First-principles data

Y3CoGe2 [Pnma] by r²SCAN → electrons per atom (filled shells, Ge 4p) 3.3, band centre from the Fermi level (filled shells, Ge 4p) -2.35 eV
BaCa3Rh [Imm2] by r²SCAN → electrons per atom (filled shells, Ba 5p) 6.0, band centre from the Fermi level (filled shells, Ba 5p) -14.09 eV, electrons per atom (filled shells, Rh 4d) 9.1, band centre from the Fermi level (filled shells, Rh 4d) -1.95 eV
La2Ni3RuGa4 [P-4m2] by r²SCAN → electrons per atom (filled shells, Ru 4d) 7.5, band centre from the Fermi level (filled shells, Ru 4d) -2.01 eV, electrons per atom (filled shells, Ga 4s) 1.2, band centre from the Fermi level (filled shells, Ga 4s) -6.59 eV, electrons per atom (filled shells, Ga 4p) 2.2, band centre from the Fermi level (filled shells, Ga 4p) -2.77 eV
C7H8N2S [P21/c] by r2SCAN+rVV10 → electrons per atom (filled shells, C 2p) 2.8, band centre from the valence band top (filled shells, C 2p) -5.27 eV, electrons per atom (filled shells, H 1s) 0.7, band centre from the valence band top (filled shells, H 1s) -6.31 eV, electrons per atom (filled shells, N 2p) 3.8, band centre from the valence band top (filled shells, N 2p) -4.11 eV
Ba6PI3Br2 [#12] by r2SCAN+rVV10 → electrons per atom (filled shells, Ba 5p) 5.9, band centre from the Fermi level (filled shells, Ba 5p) -14.97 eV, electrons per atom (filled shells, P 3p) 4.9, band centre from the Fermi level (filled shells, P 3p) -2.46 eV, electrons per atom (filled shells, I 5p) 5.7, band centre from the Fermi level (filled shells, I 5p) -5.57 eV
Pd5AuAl6 [#65] by r²SCAN → electrons per atom (filled shells, Pd 4d) 9.4, band centre from the Fermi level (filled shells, Pd 4d) -4.12 eV, electrons per atom (filled shells, Au 5d) 9.6, band centre from the Fermi level (filled shells, Au 5d) -6.17 eV, electrons per atom (filled shells, Al 3p) 2.2, band centre from the Fermi level (filled shells, Al 3p) -4.46 eV
C14H18N2O3S [#2] by r2SCAN+rVV10 → electrons per atom (filled shells, C 2p) 2.7, band centre from the valence band top (filled shells, C 2p) -5.12 eV, electrons per atom (filled shells, H 1s) 0.7, band centre from the valence band top (filled shells, H 1s) -5.51 eV, electrons per atom (filled shells, O 2p) 4.5, band centre from the valence band top (filled shells, O 2p) -4.08 eV
La6Ge2PSe3 [#12] by r2SCAN+rVV10 → electrons per atom (filled shells, La 5d) 1.9, electrons per atom (filled shells, La 4f) 0.2, band centre from the Fermi level (filled shells, La 4f) -1.94 eV, electrons per atom (filled shells, Ge 4s) 1.3, band centre from the Fermi level (filled shells, Ge 4s) -7.47 eV, electrons per atom (filled shells, Ge 4p) 3.0
KCu(HSeO3)2Br [#13] by r2SCAN+U → electrons per atom (filled shells, K 3p) 6.0, band centre from the valence band top (filled shells, K 3p) -11.58 eV, electrons per atom (filled shells, Cu 3d) 9.2, band centre from the valence band top (filled shells, Cu 3d) -3.62 eV, electrons per atom (filled shells, H 1s) 0.3, band centre from the valence band top (filled shells, H 1s) -6.71 eV
La3CoGe [#11] by r²SCAN → electrons per atom (filled shells, La 5d) 2.3, band centre from the Fermi level (filled shells, La 5d) -1.77 eV, electrons per atom (filled shells, La 4f) 0.2, band centre from the Fermi level (filled shells, La 4f) -1.49 eV, electrons per atom (filled shells, Co 3d) 7.9, band centre from the Fermi level (filled shells, Co 3d) -1.86 eV
C6H6KNaO7 [#2] by r2SCAN+rVV10 → electrons per atom (filled shells, O 2p) 4.7, band centre from the valence band top (filled shells, O 2p) -3.03 eV
Sr2Au7Zn12 [#174] by r²SCAN → electrons per atom (filled shells, Au 5d) 9.8, band centre from the Fermi level (filled shells, Au 5d) -5.07 eV, electrons per atom (filled shells, Zn 3d) 10, band centre from the Fermi level (filled shells, Zn 3d) -7.60 eV
ordered Cs0.5Rb0.5AsS2 [#5] by r2SCAN+rVV10 → electrons per atom (filled shells, Cs 5p) 6.0, band centre from the valence band top (filled shells, Cs 5p) -7.72 eV, electrons per atom (filled shells, Rb 4p) 6.0, band centre from the valence band top (filled shells, Rb 4p) -10.61 eV, electrons per atom (filled shells, As 4s) 1.8, band centre from the valence band top (filled shells, As 4s) -10.07 eV
Sn(HF2)F3 [#15] by r2SCAN+rVV10 → electrons per atom (filled shells, Sn 5s) 0.5, band centre from the valence band top (filled shells, Sn 5s) -5.73 eV, electrons per atom (filled shells, Sn 5p) 0.7, band centre from the valence band top (filled shells, Sn 5p) -3.30 eV, electrons per atom (filled shells, H 1s) 0.3, band centre from the valence band top (filled shells, H 1s) -6.24 eV
HfCo2P2 [#139] by r²SCAN → electrons per atom (filled shells, Hf 5d) 3.2, band centre from the Fermi level (filled shells, Hf 5d) -4.01 eV, electrons per atom (filled shells, Co 3d) 8.0, band centre from the Fermi level (filled shells, Co 3d) -2.86 eV, electrons per atom (filled shells, P 3p) 3.6, band centre from the Fermi level (filled shells, P 3p) -6.41 eV
Ag2HgGeTe3S [#8] by r2SCAN+rVV10 → electrons per atom (filled shells, Ag 4d) 9.8, band centre from the valence band top (filled shells, Ag 4d) -3.94 eV, electrons per atom (filled shells, Hg 5d) 10, band centre from the valence band top (filled shells, Hg 5d) -7.15 eV, electrons per atom (filled shells, Ge 4s) 1.4, band centre from the valence band top (filled shells, Ge 4s) -9.81 eV
ScMg5 [#65] by r²SCAN → electrons per atom (filled shells, Sc 3d) 2.3, band centre from the Fermi level (filled shells, Sc 3d) -0.94 eV
MnCoP2 [#11] by r²SCAN → electrons per atom (filled shells, Mn 3d) 6.0, band centre from the Fermi level (filled shells, Mn 3d) -2.47 eV, electrons per atom (filled shells, Co 3d) 8.0, band centre from the Fermi level (filled shells, Co 3d) -2.44 eV, electrons per atom (filled shells, P 3p) 3.6, band centre from the Fermi level (filled shells, P 3p) -5.06 eV
Hf3Ga3Al [#63] by r²SCAN → electrons per atom (filled shells, Hf 5d) 3.0, band centre from the Fermi level (filled shells, Hf 5d) -1.85 eV, electrons per atom (filled shells, Ga 4s) 1.0, band centre from the Fermi level (filled shells, Ga 4s) -7.11 eV, electrons per atom (filled shells, Ga 4p) 2.4, band centre from the Fermi level (filled shells, Ga 4p) -3.03 eV
Hf2AuGa2 [#127] by r²SCAN → electrons per atom (filled shells, Ga 4p) 2.5, band centre from the Fermi level (filled shells, Ga 4p) -3.70 eV
La2PtSn3 [#25] by r²SCAN → electrons per atom (filled shells, La 5d) 2.1, band centre from the Fermi level (filled shells, La 5d) -2.30 eV, electrons per atom (filled shells, La 4f) 0.2, band centre from the Fermi level (filled shells, La 4f) -1.66 eV, electrons per atom (filled shells, Pt 5d) 9.1, band centre from the Fermi level (filled shells, Pt 5d) -3.42 eV
Pd2PtAu2 [#12] by r²SCAN → electrons per atom (filled shells, Pd 4d) 9.3, band centre from the Fermi level (filled shells, Pd 4d) -2.28 eV, electrons per atom (filled shells, Pt 5d) 9.1, band centre from the Fermi level (filled shells, Pt 5d) -2.45 eV, electrons per atom (filled shells, Au 5d) 9.7, band centre from the Fermi level (filled shells, Au 5d) -4.01 eV
TmTiGe [P4/nmm] by r²SCAN → electrons per atom (filled shells, Ge 4p) 3.3, band centre from the Fermi level (filled shells, Ge 4p) -2.55 eV
Ti6CoBi2 [#189] by r²SCAN → electrons per atom (filled shells, Bi 6p) 3.8, band centre from the Fermi level (filled shells, Bi 6p) -3.72 eV
Mg6In5Sb [#10] by r²SCAN → electrons per atom (filled shells, In 5s) 1.5, band centre from the Fermi level (filled shells, In 5s) -5.43 eV, electrons per atom (filled shells, In 5p) 2.8, band centre from the Fermi level (filled shells, In 5p) -3.07 eV, electrons per atom (filled shells, Sb 5s) 1.8, band centre from the Fermi level (filled shells, Sb 5s) -9.45 eV
VNi4Ga [#12] by r²SCAN → electrons per atom (filled shells, V 3d) 3.9, band centre from the Fermi level (filled shells, V 3d) -2.53 eV, electrons per atom (filled shells, Ni 3d) 8.8, band centre from the Fermi level (filled shells, Ni 3d) -2.14 eV, electrons per atom (filled shells, Ga 4s) 1.3, band centre from the Fermi level (filled shells, Ga 4s) -7.77 eV
Ca6Pt5Ag [#65] by r²SCAN → electrons per atom (filled shells, Pt 5d) 9.5, band centre from the Fermi level (filled shells, Pt 5d) -2.66 eV, electrons per atom (filled shells, Ag 4d) 9.9, band centre from the Fermi level (filled shells, Ag 4d) -5.17 eV
IrAs3O9 [#2] by r²SCAN → electrons per atom (filled shells, Ir 5d) 7.0, band centre from the valence band top (filled shells, Ir 5d) -2.21 eV, electrons per atom (filled shells, As 4s) 0.6, band centre from the valence band top (filled shells, As 4s) -11.27 eV, electrons per atom (filled shells, As 4p) 1.2, band centre from the valence band top (filled shells, As 4p) -7.28 eV
HfZr2NiCu2In3 [#38] by r²SCAN → electrons per atom (filled shells, Hf 5d) 3.0, band centre from the Fermi level (filled shells, Hf 5d) -2.00 eV, electrons per atom (filled shells, Zr 4d) 3.1, band centre from the Fermi level (filled shells, Zr 4d) -1.82 eV, electrons per atom (filled shells, Ni 3d) 8.9, band centre from the Fermi level (filled shells, Ni 3d) -2.04 eV
Ni5HfO4(BO3)2 [#62] by r2SCAN+U → electrons per atom (filled shells, Ni 3d) 8.2, band centre from the valence band top (filled shells, Ni 3d) -2.79 eV, electrons per atom (filled shells, Hf 5d) 1.7, band centre from the valence band top (filled shells, Hf 5d) -4.40 eV, electrons per atom (filled shells, B 2p) 1.0, band centre from the valence band top (filled shells, B 2p) -5.57 eV
Mg3SnTe4 [#121] by r2SCAN+rVV10 → electrons per atom (filled shells, Sn 5s) 2.0, band centre from the valence band top (filled shells, Sn 5s) -6.12 eV, electrons per atom (filled shells, Sn 5p) 1.8, electrons per atom (filled shells, Te 5s) 1.8, band centre from the valence band top (filled shells, Te 5s) -11.33 eV, electrons per atom (filled shells, Te 5p) 5.1
FePd12Cu6 [#148] by r²SCAN → electrons per atom (filled shells, Fe 3d) 6.3, band centre from the Fermi level (filled shells, Fe 3d) -4.10 eV, electrons per atom (filled shells, Pd 4d) 9.4, band centre from the Fermi level (filled shells, Pd 4d) -2.69 eV, electrons per atom (filled shells, Cu 3d) 9.8, band centre from the Fermi level (filled shells, Cu 3d) -2.15 eV